Computed values

[r²SCAN] PtTa3Ge2C (Fd-3m, #227): cell volume = 1627 Å³, number of formula units Z = 16, volume per atom = 14.53 Å³
[GGA-PBEsol] wurtzite ZnTe (P63mc): cell volume (4 atoms) = 111.8 Å³
[r2SCAN+rVV10] ScY2La3Te6 (C2/m, #12): cell volume (24 atoms) = 733.7 Å³
[PET-OMat-S (machine-learned potential)] Ge5S2Se3 (R-3m, #166): cell volume (hexagonal axes) = 650.5 Å³, number of formula units Z = 3
[r²SCAN] ZnLi2Br2I2 (P1, #1): cell volume = 218.7 Å³, number of formula units Z = 1, volume per atom = 31.25 Å³
[optB88-vdW] PtAg3 (Pm-3m, #221): cell volume (4 atoms) = 69.60 Å³
[GGA-PBE] Sb4Se3Te3 (C2/m, #12): cell volume = 639.6 Å³, number of formula units Z = 2, volume per atom = 31.98 Å³
[r2SCAN+rVV10] AuGeSe3 (Pm, #6): cell volume = 263.5 Å³, number of formula units Z = 2
[r²SCAN] hcp Mg (P63/mmc): cell volume (2 atoms) = 45.16 Å³, volume per atom = 22.58 Å³
[r2SCAN+rVV10] TiNiTe2 (P3m1, #156): cell volume = 87.36 Å³, number of atoms in the cell = 4
[r²SCAN] PbS (Pm-3m): cell volume (Z = 1) = 48.24 Å³, volume per atom = 24.12 Å³
[MACE-MPA-0 (machine-learned potential)] V2TaC2 (R-3m, #166): cell volume (hexagonal axes, Z = 3) = 164.9 Å³